Computed values

* Sc6Mg2CN (Fm-3m): r2SCAN meta-GGA energy above the hull (EAH) 0.0 meV/atom, cohesive energy 4.65 eV atom⁻¹, DOS(EF) 0.53 per eV per atom, γ_band 12.4 mJ/(mol K²), calculated density 3.01 g/cc
* TiMn2Al5 (I4/mmm): r2SCAN meta-GGA energy above the hull (EAH) 0.0 meV/atom, cohesive energy 4.03 eV atom⁻¹, DOS(EF) 0.28 per eV per atom, γ_band 5.20 mJ/(mol K²), calculated density 4.18 g/cc